Computed values

Calculations on PdTi$_2$Se$_4$ (C2/m) with r2SCAN meta-GGA yield a mean atomic volume of 20.0 A^3/atom.
With r2SCAN + SOC, we obtain for B$_8$P$_4$Br$_6$ (P$\bar{1}$) a valence-band spin splitting Δ$_v$ of 0.00 meV, a linear spin-splitting coefficient for holes of 0.00 eV Å, a CB spin splitting of 0.00 meV and a k-linear conduction-band spin-splitting coefficient of 0.00 eV Å.